DFT results

compound	symmetry	system	method	remark	result
PbCu$_{2}$O$_{2}$	C2/c	-	r2SCAN shifted to the HSE06 gap	-	refractive index n (λ → ∞) 2.67; high-frequency dielectric constant 7.12; n at 589 nm 2.99; optical birefringence (λ → ∞) 0.118; birefringence at 589 nm 0.194; E$_{onset}$ (direct absorption, α = 1/μm) 2.40 eV
SrTc$_{2}$O$_{8}$	R$\bar{3}$	temp. 300 K	r2SCAN meta-GGA	-	third- to second-order force ratio F$_{3}$/F$_{2}$ in percent at classical thermal displacements 14
Sr3O2(SO4)	Cmc21	-	r2SCAN meta-GGA	-	m$_{e}$* along c 0.46 mₑ; electron effective mass along a 0.54 mₑ; electron mass parallel to the b-axis 0.56 mₑ
TiSn$_{2}$O$_{4}$	P4$_{2}$/mbc	gap: HSE06, wavelength: 589, thickness: 500	an independent-particle absorption spectrum (r2SCAN, shifted to HSE06's gap)	-	computed absorption onset relative to the band gap 0.05 eV; n at 589 nm 2.69; birefringence at 589 nm 0.027
YMg2Ni9	R-3m	(10-11) surface, ending in Y over Ni and, on the other side, ending in Ni over Mg	r2SCAN meta-GGA	-	mean surface energy γ 1.96 J m-2; mean surface stress (f$_{xx}$ + f$_{yy}$)/2 (tension positive) 1.5 N/m
Sn2Te5	C2/m	(20-1) surface, ending in Te over Te and Sn, from the bulk band edges	r2SCAN+rVV10	-	surface electron affinity (EA) 4.5 eV
beta-silicon nitride	P6$_{3}$/m	interstitial Zn (Zn$_{\mathrm{i}}$)	r2SCAN with HSE06 band edges	-	ZPL energy for hole capture by the 0 charge state 3.04 eV; d$_{FC}$ (hole capture, initial charge state 0) 0.88 eV; ⟨ħω⟩ (h⁺ capture, initial q = 0) 74 meV; classical barrier height E$_{b}$ for nonradiative h⁺ capture at q = 0 1.33 eV; peak emission energy E$_{em}$ for hole capture at charge 0 (if radiative) 2.16 eV; full width at half maximum of the emission band at 300 K for hole capture at charge 0 0.63 eV
hexagonal gallium(III) sulfide	-	antisite Ga on the S sublattice (GaS), Wyckoff position 6a (0.0, 0.35, 0.87)	r2SCAN with HSE06 band edges	further charges may be stable	zero-phonon energy for electron capture at a centre of charge 0 1.63 eV; reorganisation energy λ for electron capture by a centre of charge 0 0.61 eV; avg. phonon energy (e⁻ capture at q = 0) 28 meV; lower bound on the HR factor for electron capture at charge 0 21.5; classical nonradiative multiphonon (NMP) barrier for electron capture in charge state 0 0.42 eV; free-to-bound emission peak (radiative electron capture, initial q = 0) 1.02 eV
MgCr$_{2}$Te$_{4}$	Fd$\bar{3}$m	-	r2SCAN+rVV10	-	avg. spin mag. moment per Cr (own + induced) 3 Bohr magnetons
Hf$_{8}$AlGa$_{3}$S$_{2}$	P1	-	DFT (PBEsol)	-	mean density of states in a window of roughly ±0.4 eV centred on E$_{F}$ 0.597 states/eV per atom; energy relative to the composition-weighted average of Hf$_{4}$Ga$_{2}$S and Hf$_{4}$Al$_{2}$S in their C2/m forms 3.368 meV/atom
4H-SiC/amorphous Nb$_{0.7}$Hf$_{0.3}$O$_{2.35}$ interface	-	-	r2SCAN with hybrid band edges	a learned potential made the glass; this method failed a lab check: barrier for electrons	conduction band discontinuity (insulator relative to the semiconductor) 0.071 eV
hexagonal-diamond germanium	P6$_{3}$/mmc	-2% uniaxial strain parallel to [1$\bar{1}$00]	DFT-LDA	-	wavenumber of the lowest-lying optical phonon at the Brillouin zone centre (negative if imaginary) 48.50 cm⁻¹
Nb6VGa	Pm-3	-	r2SCAN meta-GGA	-	total magnetic moment per atom 0.1 Bohr magnetons per atom
Cu$_{2}$SnTe$_{3}$	Cm	Cm site ordering	DFT (PBEsol)	-	V/N 28 A^3/atom
Co$_{2}$CuAl	Fm$\bar{3}$m	-	r2SCAN-L	-	total magnetic moment per atom 0.3 Bohr magnetons per atom
YMgGa$_{2}$	P4/mmm	-	r2SCAN meta-GGA	metallic, and in good metals electrons carry most of the heat	B/G 1.23; longitudinal wave velocity 5.16 km/s; shear wave velocity 3.22 km/s; mean sound velocity v$_{m}$ 3.55 km/s; θ$_{Debye}$ 388 K; glass limit of κ$_{lat}$ 0.87 W m-1 K-1
Ga$_{2}$AlVO$_{6}$(110) slab	C2/c	terminated by O over V	r2SCAN+U	-	computed band gap energy at the crystal face 1.17 eV
Nb2MoAlC2	P3m1	neutral Mo-on-Al antisite (next to 6 Al, 3 Mo and 3 Nb), 48-atom cell, from the pure elements	HSE06 hybrid DFT	doubtful: it includes the strain energy of another functional's geometry	formation energy E$_{f}$ 1.4 eV
C$_{13}$H$_{12}$ClNO	P2$_{1}$	-	r2SCAN+rVV10	-	H–O nearest-neighbor distance 0.97 Å; H–N nearest-neighbor distance 1.04 Å; C–H nearest-neighbor distance 1.08 Å; C–N nearest-neighbor distance 1.35 Å; minimum C–C interatomic distance 1.37 Å; H–Cl nearest-neighbor distance 2.05 Å
Zn$_{3}$Ga$_{2}$	R$\bar{3}$m	-	r2SCAN meta-GGA	-	hyperbolic bandwidth 0.00 eV; mean imaginary part of the interband dielectric function from 800 to 2500 nm 86
SmRuC$_{2}$	Cmcm	-	r2SCAN meta-GGA	4f levels left out	computed bandgap 0.0 eV
Zn$_{2}$Cd$_{2}$S$_{2}$SeTe	P$\bar{4}$	(2,2) superlattice	r2SCAN meta-GGA	-	absorption edge at α = 10 μm⁻¹ 3.061 eV; reflectivity at 589 nm 21.02 %; n at 589 nm 2.686; k at 589 nm 0.133; n at 193 nm 2.046; k at 193 nm 1.941
rubidium germanium bromide	Pna2$_{1}$	electrons in the conduction band	HSE06 + spin-orbit coupling	-	Seebeck coefficient (1e+18 cm⁻³ doping, 300 K) -434 μV/K; Seebeck coefficient (1e+19 cm⁻³ doping, 300 K) -248 μV/K; Seebeck coefficient (1e+20 cm⁻³ doping, 300 K) -120 μV/K; Seebeck coefficient (1e+21 cm⁻³ doping, 300 K) -59 μV/K
BaAs$_{2}$O$_{6}$	C2/c	-	r2SCAN meta-GGA	-	density-of-states mass of conduction electrons 0.53 mₑ; effective density of states at the conduction band edge at 300 K 9.6e+18 cm⁻³; splitting between the lowest and second-lowest conduction bands 1.42 eV; hole effective mass m$_{h}$* 2.8 mₑ; hole DOS effective mass 5.0 mₑ; effective DOS N$_{v}$ (T = 300 K) 2.8e+20 cm⁻³